Al4AsSb3 [R3m]; DFT (PBEsol); unit-cell volume (hexagonal axes) 661.2 Å³; number of atoms in the cell 24
BaPt2As [I-42d]; r2SCAN meta-GGA; unit-cell volume 442.2 Å³; number of atoms in the cell 16
Cd$_2$NF [I4$_1$/amd]; DFT (PBEsol); unit-cell volume (16 atoms) 234.3 Å³
U4SbPN4 [Cmmm]; DFT (PBEsol); unit-cell volume 333.7 Å³; number of formula units Z 2
In3GaTe2Se2 [Pm]; HSE06+D3 (remark: doubtful: the cell may not be fully relaxed); unit-cell volume (8 atoms) 261.2 Å³
Ti$_2$Pd [Fmmm]; PET-OMat-S (machine-learned potential); unit-cell volume 193.9 Å³; number of formula units Z 4
LaCoN$_3$ [P$\bar{1}$]; DFT (PBEsol); unit-cell volume 149.8 Å³; number of atoms in the cell 10
Fe$_2$TiCl$_6$ [C2/m]; r2SCAN+U+rVV10; unit-cell volume (Z = 2) 395.5 Å³
Cs$_2$GeF$_2$Cl$_4$ [I4/mmm]; DFT (PBEsol); unit-cell volume (18 atoms) 493.6 Å³; volume per atom 27.42 Å³
CuGaS$_2$ [Amm2]; r2SCAN meta-GGA; unit-cell volume 600.2 Å³; number of formula units Z 8
BaZn3Ga [I4mm]; HSEsol; unit-cell volume 216.5 Å³; number of atoms in the cell 10; volume per atom 21.65 Å³
Ba$_3$FeTa$_2$O$_9$ [C2/m]; r2SCAN+U; unit-cell volume (30 atoms) 415.8 Å³
alpha-Zn$_3$P$_2$; DFT (PBEsol); unit-cell volume 716.3 Å³; number of formula units Z 8
MgHgZnS$_3$ [Cm]; DFT (PBEsol); unit-cell volume (Z = 2) 266.3 Å³; volume per atom 22.19 Å³
Tb7CoI12 [R-3]; r2SCAN+rVV10; unit-cell volume (hexagonal axes) 2183 Å³; number of atoms in the cell 60
Ge3Si3N8 [Imm2]; PET-OMAD-S (machine-learned potential); unit-cell volume 254.9 Å³; number of formula units Z 2